SnHfSrBaO6 [I-4] by MACE-MPA-0 (machine-learned potential) => volume of the conventional unit cell (20 atoms) 285.2 Å³